Calculated properties

Ge substituting for Sb in BaRh2Sb (space group R-3m) (1 in 8) was studied in HSE, where its electronic DOS in a window of about ±0.4 eV centered on the Fermi energy equals 0.267 states/eV per atom.
Ba0.5Ca0.5HfO3/BiScO3 on LaInO3(001) was studied in a dielectric-dependent hybrid with spin–orbit coupling (remark: this method failed a lab check: barrier for electrons), where its conduction band lineup (BiScO3 measured from Ba0.5Ca0.5HfO3) equals -1.516 eV.
Within SevenNet-l3i5 (machine-learned potential), GdAuF6 (space group R-3, No. 148) (remark: doubtful: it relaxed to a cell whose proportions differ from the given one's by over 8%; without LO-TO splitting) is found to have a highest-frequency Γ mode without LO–TO splitting of 491 1/cm.
Within r2SCAN+rVV10, Pr(ClO3)3·2H2O (space group P212121) is found to have an average QTAIM charge of Pr of 2.41 e, an average QTAIM charge of H of 0.64 e, an average QTAIM charge of Cl of 2.24 e and an average QTAIM charge of O of -1.06 e.
Within r²SCAN, marcasite FeTe2 (space group Pnnm) (at 600 K) is found to have a phonon frequency below which 50% of the heat is carried of 73 1/cm and a phonon frequency below which 90% of the heat is carried of 142 1/cm.
A single iridium impurity atom in W2C (space group P-31m, No. 162) was studied in r²SCAN (remark: it replaces W; with a chemical potential of 0.0 eV for the replaced atom), where its solution energy E_sol (elemental solute reference) equals 1.10 eV.
YAu2Al3 (space group C2/m, No. 12) was studied in r²SCAN, where its enthalpy of formation equals -0.7 eV per atom.
Within r2SCAN+rVV10, Y2AlTe (space group Cmcm) is found to have a plasma frequency ωp of 2.72 eV, a root mean square (RMS) electron velocity on the Fermi surface of 3.50 ×10⁵ m/s, a λ × ρ0 of 25.6 ×10⁻¹⁶ Ω m², a lowest Drude plasma frequency of 2.21 eV, a Drude plasma energy (maximum over directions) of 3.41 eV and a ρλ product along the best axis of 17.0 ×10⁻¹⁶ Ω m².